First-principles data

| Crystal | Symmetry | Case | Functional | Intrinsic (phonon-limited) resistivity ρ at 300 K [uOhm cm] | Electron λ_mfp (300 K, r2SCAN, any SOC correction applied) [nm] |
|---|---|---|---|---|---|
| TiNb₂C₃ | P3̄m1, trigonal | spin-orbit: if heavy | phonons alone in r2SCAN, at 300 K | 22.07 | 4.4 |